DFT results

Ca2Rh3AuSn4 (space group P-4m2)
functional: r²SCAN
volume of the unit cell (Z = 1): 220.0 Å³

MgV2O5 (space group Cmcm)
functional: HSE
volume of the unit cell: 403.2 Å³
number of atoms in the cell: 32
volume per atom: 12.60 Å³